DFT results

With r²SCAN, we obtain for the (011) face of Ag3Sn [Imm2, no. 44] (top layer Ag, then Ag and Ag) a work function of 4.37 eV.